| crystal | space group | functional | result |
|---|---|---|---|
| Zr2BBi | P63/mmc, #194 | r2SCAN | elastic constant C11 180 GPa; elastic constant C12 84.8 GPa; elastic constant C13 74.6 GPa; elastic constant C33 184 GPa; elastic constant C44 70.1 GPa |
| Dy2MgSi2 | P4/mbm, #127 | r2SCAN | elastic constant C11 143 GPa; elastic constant C12 45.0 GPa; elastic constant C13 56.6 GPa; elastic constant C33 145 GPa; elastic constant C44 87.1 GPa; elastic constant C66 76.1 GPa |